DFT results

Calculations on a Br atom occupying an I lattice site (Br_I) in BiISe (Pnma) (site fraction 1/8) with r2SCAN yield a length of lattice vector a of 8.926 Å, a unit cell dimension b of 4.244 Å, a lattice parameter c of 10.99 Å, a mean distance between the dopant and its 2 nearest neighbours of 3.037 Å and a change in average atomic volume of -0.981 %.

With r2SCAN, we obtain for LaMgRu (P-62m) a length of lattice vector a of 7.303 Å, a lattice parameter c of 4.287 Å, a density ρ of 6.649 g/cm3, an average nearest-neighbor distance of 2.874 Å and a minimum atomic pair distance r_min of 2.753 Å.

With r2SCAN, we obtain for a vanadium atom occupying a Si lattice site in B2 FeSi (site fraction 1/16) a length of lattice vector a of 2.733 Å, a mean distance between the dopant and its 8 nearest neighbours of 2.389 Å and a change in average atomic volume of 0.651 %.

Calculations on a Sn atom occupying a Mg lattice site (Sn_Mg) (next to 6 Mg and 8 Sc) in AlMg₅Sc₆ (Cmmm) (site fraction 1/15) with r2SCAN yield a length of lattice vector a of 5.017 Å, a unit cell dimension b of 15.07 Å, a lattice parameter c of 7.080 Å, a mean distance between the dopant and its 14 nearest neighbours of 3.313 Å and a change in average atomic volume of -0.711 %.